[DFT-r2SCAN] CdHgBeZnS4 (space group Cm, monoclinic): unit cell volume (Z = 6) = 1010 Å³
[DFT-r2SCAN] ZrReMn (space group Imma, orthorhombic): unit cell volume (12 atoms) = 198.0 Å³
[DFT-r2SCAN] LaNi2GaGe (space group P4/nmm, tetragonal): unit cell volume = 171.8 Å³, number of atoms in the cell = 10, volume per atom = 17.18 Å³
[DFT-r2SCAN] ZrPd6Ag (space group P4/mmm, tetragonal): unit cell volume = 126.2 Å³, number of atoms in the cell = 8